Calculated properties

Crystal	Space group	Method	Result
LaNd3Fe4O12	Pm	r2SCAN+U	volume of the unit cell 240.4 Å³; number of formula units Z 1
ScHfCu	P4/nmm	GGA-PBEsol	volume of the unit cell 111.7 Å³; number of atoms in the cell 6
cubic perovskite CsCdF3	Pm-3m	PBE+SOC	unit cell volume (Z = 1) 91.97 Å³
HfMoSn	I4/mmm	PET-MAD-S 1.6 (machine-learned potential)	unit-cell volume (12 atoms) 239.8 Å³; volume per atom 19.98 Å³
HfGe2	Fddd	GGA-PBEsol	cell volume V 413.3 Å³; number of atoms in the cell 24
MgTi5N6	C2/m	r²SCAN	unit cell volume (Z = 2) 227.9 Å³; volume per atom 9.495 Å³
Pb3SnSe4	R-3m	PET-OMAD-S (machine-learned potential)	cell volume (hexagonal axes, 24 atoms) 670.1 Å³
MnSbO4	I41/a	HSE06+D3	conventional cell volume 527.0 Å³; number of atoms in the cell 48; volume per atom 10.98 Å³
SnSiCo6Ge4	P6/mmm	MACE-MPA-0 (machine-learned potential)	unit cell volume 168.3 Å³; number of atoms in the cell 12
Heusler MnPd2In	-	DFT-LDA	volume of the unit cell (Z = 4) 242.0 Å³; volume per atom 15.12 Å³
K2SCl4Br2	I4/m	HSE	unit cell volume 512.7 Å³; number of formula units Z 2
La2MnGe3	Fmmm	r²SCAN	unit-cell volume (48 atoms) 1127 Å³